Formula  Symmetry  Method  Vibrational entropy at 50 K [J/(mol K)]  Vibrational entropy at 100 K [J/(mol K)]  Vibrational entropy at 200 K [J/(mol K)]  Vibrational entropy at 298 K [J/(mol K)]  Vibrational entropy at 600 K [J/(mol K)]  Vibrational entropy at 1000 K [J/(mol K)]  lab value
LaYCu2O2Se2  P4mm  r2SCAN  37.6  101.6  201.6  270.4  402.4  502.4  -
yttrium francisite (YCu3O2(SeO3)2Cl)  -  r2SCAN  38  111  244  351  579  760  -
Cu3NbSe3S  R3m  r2SCAN  33.6  98.4  202.4  274.4  408.8  509.6  -
SnO2 (tin(IV) oxide)  Pbcn  r2SCAN  2.4  11.1  32.7  52.5  96.3  132.6  SnO2 (cassiterite, P42/mnm): standard entropy = 49.04 J/(mol K) (298 K)
Gd2HfO5  Cmcm  r2SCAN  14.4  50.4  122.4  180.8  304.8  402.4  -
TbBi2O4I  P4/mmm  r2SCAN  32.8  85.6  172.0  236.8  364.8  464.8  -
Ba2SiSe2S2  P2_1/m  r2SCAN+rVV10  44.1  108.5  199.5  261.1  377.3  465.5  -
GeSiON2  P2_1  r2SCAN  2.5  12.5  39.5  65.0  129.5  186.5  -
HgCo(SCN)4 (mercury cobalt thiocyanate)  I-4  r2SCAN  71  154  286  382  580  741  -
Sb2O(SO4)2  P4_12_12  r2SCAN  38  98  198  277  454  604  -
Ba3Hf2TiO9  P-3m1  r2SCAN  27  100  246  360  596  780  -
TlNi2S2  I4/mmm  r2SCAN  40.0  83.5  149.5  195.0  279.0  342.0  -